DFT results

formula	space group	case	method	remark	result
TiV4W	F-43m	-	r2SCAN	-	mean density of states in a window of roughly ±0.2 eV centred on EF 1.577 states/eV per atom
LaOH	F-43m, #216	F incorporated on the O sublattice, 1-in-8 replacement	MVS	doubtful: the moment doesn't fit the electron count, so bands are partly filled on this k-mesh	cell spin magnetic moment 0.555 Bohr magnetons; maximum atom-resolved spin moment 0.029 Bohr magnetons
AuTi2C	R-3m, #166	-	r2SCAN	-	Ti 3d PDOS at EF (states/eV/Ti atom) 1.04; Au 5d PDOS at EF (states/eV/Au atom) 0.28; C 2p PDOS at EF (states/eV/C atom) 0.090
CaBiCrO5	P21/c	-	r2SCAN+U	-	main component Vzz of the EFG tensor at Ca -2.18 ×10²¹ V/m²; Ca quadrupolar asymmetry parameter ηQ 0.50; magnitude of the Ca quadrupole coupling constant 2.15 MHz; highest ν_NQR(Ca) 0.450 MHz; main component Vzz of the EFG tensor at Bi -63.5 ×10²¹ V/m²; Bi quadrupolar asymmetry parameter ηQ 0.31